Computed values

We ran PET-OMAD-S (machine-learned potential) on InGa2Al2As5 in Cm, monoclinic and found that its volume of the unit cell is 476.0 Å³ and its number of formula units Z is 2.
We ran r2SCAN+rVV10 on Mg4BAsSe4 in Pca21 and found that its volume of the unit cell is 1549 Å³ and its number of formula units Z is 8.